Calculations on CrNiAs2 (space group Pnnm) with r²SCAN yield a theoretical band gap of 0.00 eV.